First-principles data

Q: What does SevenNet-0 (machine-learned potential) give for hexagonal Zr2MoB6 (P6/mmm)?
A: The softest optical mode frequency at q = 0 (negative if unstable) is 155.3 cm^-1.

Task: estimate the DFT (PBEsol) result for orthorhombic V2TaSn (Cmcm) (biaxially strained by -2.25% in the (001) plane).
Answer: softest optical mode frequency at q = 0 (negative if unstable) 85.80 cm^-1

Task: estimate the DFT (PBEsol) result for tetragonal AgPt2Zn (I-4m2).
Answer: softest optical mode frequency at q = 0 (negative if unstable) 109.2 cm^-1

Q: What does HSE06 hybrid DFT give for tetragonal InB3N2Sb2 (P-4m2)?
A: The softest optical mode frequency at q = 0 (negative if unstable) is -550.8 cm^-1.

Task: estimate the DFT (PBEsol) result for monoclinic In2Hf2O7 (C2/m).
Answer: softest optical mode frequency at q = 0 (negative if unstable) 26.74 cm^-1

Q: What does r2SCAN meta-GGA give for La4AlGa3 (Cm) (+2% biaxial strain in the (001) plane)?
A: The softest optical mode frequency at q = 0 (negative if unstable) is 65.54 cm^-1.

Q: What does r2SCAN meta-GGA give for scheelite-type SrMoO4 (I41/a) (+4.5% biaxial strain parallel to (100), zero out-of-plane strain)?
A: The softest optical mode frequency at q = 0 (negative if unstable) is 90.09 cm^-1, the relative permittivity εr (electronic contribution, averaged over directions) is 3.254 and the zero-frequency electronic refractive index (directional average) is 1.804.
Measurements on unstrained SrMoO4 (scheelite, I41/a) find a refractive index of 1.94 (single crystal).

Q: What does SevenNet-0 (machine-learned potential) give for tetragonal La5CSe4 (I4)?
A: The softest optical mode frequency at q = 0 (negative if unstable) is 57.05 cm^-1.

Q: What does SevenNet-l3i5 (machine-learned potential) give for tetragonal Hf4Pd5In (P4/mmm)?
A: The softest optical mode frequency at q = 0 (negative if unstable) is 21.56 cm^-1.

Q: What does DFT (PBEsol) give for trigonal Li2PbF6 (P-31m)?
A: The softest optical mode frequency at q = 0 (negative if unstable) is 130.3 cm^-1, the relative permittivity εr (electronic contribution, averaged over directions) is 2.612, the zero-frequency electronic refractive index (directional average) is 1.616 and the optical birefringence (extraordinary minus ordinary) is 0.007.

Task: estimate the HSE06 hybrid DFT result for tetragonal SrHg2Ge2 (I4/mmm).
Answer: softest optical mode frequency at q = 0 (negative if unstable) -49.97 cm^-1

Q: What does DFT (PBEsol) give for CaHfGeO5 (C2/c) (+3% biaxial strain in the (001) plane, other dimensions held)?
A: The softest optical mode frequency at q = 0 (negative if unstable) is 21.03 cm^-1, the relative permittivity εr (electronic contribution, averaged over directions) is 3.807 and the zero-frequency electronic refractive index (directional average) is 1.951.

Q: What does r2SCAN meta-GGA give for orthorhombic Si3C2Ge (Imm2)?
A: The softest optical mode frequency at q = 0 (negative if unstable) is 159.1 cm^-1.

Task: estimate the HSE12s result for tetragonal CaLu2AlO (P4/mmm).
Answer: softest optical mode frequency at q = 0 (negative if unstable) 97.18 cm^-1

Q: What does PET-OMat-S (machine-learned potential) give for orthorhombic FePd2 (Pnma)?
A: The softest optical mode frequency at q = 0 (negative if unstable) is 50.69 cm^-1.

Q: What does PET-OMAD-S (machine-learned potential) give for rhombohedral Rh4Bi4Se3S (R3)?
A: The softest optical mode frequency at q = 0 (negative if unstable) is 71.87 cm^-1.

Q: What does DFT (PBEsol) give for monoclinic Mg2ScPd2 (C2/m)?
A: The softest optical mode frequency at q = 0 (negative if unstable) is 84.61 cm^-1, the electron-phonon coupling constant λ is 0.221 and the electronic mean free path at T = 300 K is 10.14 nm.

Q: What does DFT-LDA give for hexagonal InCu (P63/mmc) (at 20 GPa)?
A: The softest optical mode frequency at q = 0 (negative if unstable) is 149.0 cm^-1.

Task: estimate the DFT (PBEsol) result for cubic LiZrPdAl (F-43m).
Answer: softest optical mode frequency at q = 0 (negative if unstable) 186.9 cm^-1 and optical birefringence (extraordinary minus ordinary) 0.000

Q: What does HISS give for Sr2ScLaIr (P4/mmm)?
A: The softest optical mode frequency at q = 0 (negative if unstable) is 56.71 cm^-1.

Task: estimate the DFT (PBEsol) result for Hg2SeTe (P3m1).
Answer: softest optical mode frequency at q = 0 (negative if unstable) 15.27 cm^-1

Q: What does HSE06 hybrid DFT give for AgCuAl (Fmmm)?
A: The softest optical mode frequency at q = 0 (negative if unstable) is 43.73 cm^-1.

Task: estimate the GFN1-xTB (tight binding) result for tetragonal B4NPAs2 (P-4m2).
Answer: softest optical mode frequency at q = 0 (negative if unstable) -112.9 cm^-1

Q: What does r2SCAN meta-GGA give for orthorhombic Zn5STe4 (Imm2)?
A: The softest optical mode frequency at q = 0 (negative if unstable) is 45.35 cm^-1, the κl,avg (300 K) is 8.441 W/mK and the mean κ_lat of the monoisotopic crystal at T = 300 K is 8.693 W/mK.